- ScCuSnS3 (space group P21/m): r2SCAN meta-GGA S-wave velocity of the polycrystalline material 2.447 km/s, ΘD (elastic) 298.4 K
- monoclinic Cu2CdSiS3Se (space group Cm): DFT (PBEsol) S-wave velocity of the polycrystalline material 2.490 km/s, ΘD (elastic) 309.7 K